Simulation summary

Sr3Mo2N6 [Imm2], holes; HSE06 with spin–orbit coupling; Seebeck coefficient at 600 K and a carrier concentration of 1e+18 cm⁻³ 718 uV/K; Seebeck coefficient at 600 K and a carrier concentration of 1e+19 cm⁻³ 519 uV/K; Seebeck coefficient at 600 K and a carrier concentration of 1e+20 cm⁻³ 322 uV/K; Seebeck coefficient at 600 K and a carrier concentration of 1e+21 cm⁻³ 132 uV/K
6H-ZnS; PBEsol; lowest zone-center optical phonon frequency (negative if imaginary) 42.92 cm⁻¹; one-third of the trace of the high-frequency dielectric tensor 6.041; directionally averaged long-wavelength refractive index 2.458; Δn (ne − no) 0.008; vs experimental value: ZnS (F-43m): refractive index 2.26 (infrared ATR crystal); ZnS (phase not stated): electronic permittivity 5.1 (from n squared); ZnS (wurtzite, P63mc): size of the birefringence 0.02